Simulation summary

| crystal | space group | method | absorption cross section per particle volume (C_abs/V) for a small sphere immersed in water, 400 to 700 nm [μm²/μm³] | absorption cross section per particle volume (C_abs/V) for a small sphere immersed in water, 700 to 1350 nm [μm²/μm³] |
|---|---|---|---|---|
| monoclinic Ag1 Cu1 O2 | C2/m, No. 12 | r²SCAN | 18 | 5.9 |
| hexagonal Ca1 Ga3 Ru2 | P6/mmm, No. 191 | r²SCAN | 16 | 7.9 |